MoVSi (space group P4/nmm)
functional: PBEsol
cell volume: 81.55 Å³
number of atoms in the cell: 6
volume per atom: 13.59 Å³

orthorhombic ZrO₂ (zirconium dioxide) (space group Pnma)
functional: rigid-ion Morse (force field)
cell volume (12 atoms): 143.0 Å³

triclinic C₁₂H₈AgAsF₆N₄S (space group P1̄)
functional: r²SCAN+rVV10
cell volume: 719.4 Å³
number of atoms in the cell: 66

triclinic TaMoCo₅Pt (space group P1)
functional: r²SCAN
remark: doubtful
cell volume: 297.4 Å³
number of formula units Z: 3